Calculated properties

Within r²SCAN+rVV10, Sc3Sb2Te (space group Immm) is found to have a volume-normalised absorption cross-section of a small spherical particle in water over 400–700 nm of 12 μm²/μm³ and a volume-normalised absorption cross-section of a small spherical particle in water over 700–1350 nm of 7.5 μm²/μm³.